compound & symmetry & case & functional & remark & result \\
\hline
yttrium scandium gallium nitride (YSc2Ga2N5) & R3m & using the YSc2In2N5 cell parameters & GGA-PBEsol & - & mean electron effective mass 0.45 electron masses \\
PdTcBr6 & C2/m & - & r²SCAN+rVV10 shifted to the HSE06 gap & - & refractive index at 589 nm (at 8° from a) 2.67; refractive index at 589 nm (nearly perpendicular to the ac plane) 2.75; refractive index at 589 nm (nearly perpendicular to the ab plane) 3.12 \\
Se1 Te2 & P6_3/mmc & - & r²SCAN+rVV10 & - & field gradient Vzz (Te) 10.7 ×10²¹ V/m²; field gradient's asymmetry (Te) 0.00; field gradient Vzz (Se) 11.7 ×10²¹ V/m²; field gradient's asymmetry (Se) 0.00 \\
Ni(C2H8N2)(C2O4) & C2/m & - & r²SCAN+rVV10 & - & density 2.19 g/cm³ \\
Zr2Ag/InAs(100) contact & - & - & r²SCAN with HSE06 band edges & this method failed its lab check & electron barrier -0.45 eV; hole barrier 0.70 eV \\
Ho8Rh5C12 & C2/m & - & r²SCAN & - & bulk modulus 124 GPa \\
Ge1 Nb2 Si2 Ta1 Ti3 & Amm2 & - & PET-MAD-S 1.6 (machine-learned potential) & - & volume 16.0 Å³ per atom \\
Re(0001) on a N-terminated Ta2N(−12−11) substrate & - & - & r²SCAN+rVV10 & - & work of separation 4.17 J/m²; work of adhesion (at most twice the metal's surface energy) 4.17 J/m²; contact angle 72.6 degrees; spacing 1.36 Å \\
CrVF8 & P1 & - & r²SCAN+U+rVV10 & - & density 3.31 g/cm³; energy above competing phases 8 meV/atom \\
C15H20Cl2NRh & P21/m & - & r²SCAN+rVV10 & - & electron mass (at 2° from [101]) 2.2 m_e; electron mass (along b) 4.2 m_e; electron mass (at 9° from [10−1]) 44 m_e \\
Zn3Co3(AsO4)4 & P21/c & - & r²SCAN+U & - & distance to the next valence band of its spin 0.00 eV \\
calcium lanthanum tin oxide (CaLa2SnO) & P4/mmm & - & r²SCAN+rVV10 & - & unscreened plasma energy of free electrons 3.66 eV; least unscreened plasma energy over polarisations 3.61 eV; sunlight absorbed by an opaque piece 52 %; daylight through a 10 nm film 37 %; width of hyperbolic range 0.00 eV \\
sodium strontium cerium chloride (Na2SrCeCl8) & P2/m & - & HSE06 & - & calculated band gap 2.08 eV \\
chromium pentafluoride (CrF5) & Pbcm & - & r²SCAN+U+rVV10 & - & hole mass (along c) 5.1 m_e \\
intermetallic V8Al & I4/mmm & - & r²SCAN & metallic, and in good metals electrons carry most of the heat & bulk over shear modulus 2.60; longitudinal sound speed 6.03 km/s; transverse sound speed 3.04 km/s; mean sound speed 3.41 km/s; Debye temperature 424 K; minimum lattice thermal conductivity 1.2 W/(m K) \\
BeCd3S4 & P-43m & - & GGA-PBEsol & - & volume 21.6 Å³ per atom \\